DFT results

formula & symmetry & method & remark & result \\
\hline
Pt₂SeBr₂ & C2/c & r2SCAN & - & unit cell volume (Z = 4) 508.8 Å³ \\
Fe₄Pt₃Co & C2/m & r2SCAN & - & volume of the unit cell (Z = 2) 215.1 Å³ \\
Zr₃Ca₂O₈ & C2/m & PBEsol & - & unit cell volume (Z = 2) 365.3 Å³; volume per atom 14.05 Å³ \\
W₄Ta₂C₅N & Cm & r2SCAN & - & unit cell volume (Z = 2) 257.3 Å³; volume per atom 10.72 Å³ \\
Ga₃AlTe₂Se₂ & P3m1 & LDA & - & unit cell volume 209.8 Å³; number of atoms in the cell 8 \\
zinc-blende SiGe & F-43m & LDA & - & unit cell volume (8 atoms) 164.7 Å³; volume per atom 20.59 Å³ \\
SnZrHfSe₆ & R3 & vdW-DF-cx & - & unit cell volume (hexagonal axes, Z = 3) 693.2 Å³; volume per atom 25.67 Å³ \\
Ni3O4 & Fd-3m & LDA & - & unit cell volume 495.9 Å³; number of formula units Z 8 \\
ThCs₂I₆ & Fm3̄m & PET-OMat-S (machine-learned potential) & - & unit cell volume (36 atoms) 1895 Å³ \\
half-Heusler SnIrTa & - & PBEsol & - & cell volume 234.0 Å³; number of formula units Z 4 \\
TaYBa₂O₆ & P4/mmm & PBEsol & - & unit cell volume 149.3 Å³; number of formula units Z 1 \\
IrRhMgSi & F4̄3m & r2SCAN & - & cell volume (16 atoms) 212.3 Å³; volume per atom 13.27 Å³ \\
Ti6NO2 & P-31m & PBEsol & - & unit cell volume 106.6 Å³; number of formula units Z 1 \\
ZnMoO4 & P2/c & optB86b-vdW & - & unit cell volume (12 atoms) 132.1 Å³ \\
CrMgO₂ & P4/mmm & PBEsol & not the ground state & unit cell volume (4 atoms) 38.44 Å³; volume per atom 9.609 Å³ \\
SnBr₂ & P6₃/m & r2SCAN+rVV10 & - & conventional cell volume 571.7 Å³; number of formula units Z 6; volume per atom 31.76 Å³ \\
Ir2AlGa & Fm-3m & LDA & - & volume of the unit cell 214.0 Å³; number of formula units Z 4 \\
Ba2ZnS3 & Cmcm & HSEsol & - & volume of the conventional unit cell (Z = 4) 679.2 Å³ \\
TlGaF6 & R-3 & r2SCAN+rVV10 & - & unit-cell volume (hexagonal axes, 24 atoms) 307.2 Å³; volume per atom 12.80 Å³ \\
La2TiVS6 & P21/c & r2SCAN & - & unit-cell volume (20 atoms) 422.4 Å³; volume per atom 21.12 Å³ \\
SnCo₂RbCl₈ & R3̄ & r2SCAN+U+rVV10 & - & unit cell volume (hexagonal axes) 937.1 Å³; number of formula units Z 3 \\
RhLaF₆ & R3̄ & SevenNet-0 (machine-learned potential) & - & unit cell volume (hexagonal axes) 404.5 Å³; number of formula units Z 3 \\
Mn2TeSe & R-3m & PBEsol & - & cell volume V (hexagonal axes) 244.4 Å³; number of atoms in the cell 12 \\
Al₇P₃As₃Sb & Imm2 & r2SCAN & - & cell volume 634.2 Å³; number of atoms in the cell 28 \\